| formula | symmetry | system | theory | lattice thermal conductivity along c at 300 K by the Boltzmann equation in r2SCAN [W/(m K)] |
|---|---|---|---|---|
| Th2Pa2O9 | P-3m1 | temperature: 300 | r²SCAN | 4.22 |
| KTlGa2Te3 | P2/m | temperature: 300 | r2SCAN+rVV10 | 0.37 |